First-principles data

When GdCuMnGe2 in I-4m2 is calculated with N12 (remark: another spin order may be lower), the magnetic moment is 9.77 μB/formula unit.
We ran DFT (r2SCAN) on LiTi2Fe2Rh4Sn3 in I4/mmm (remark: the magnetic order is undecided) and found that its total magnetization is 0.00 μB per formula unit.
When WTe7S16 in R-3m is calculated with HSE06+D3, the magnetic moment is 0.25 μB/formula unit.
We ran v2-sregTM on Ni7Cu2 in P-31m and found that its magnetic moment is 3.94 μB/formula unit.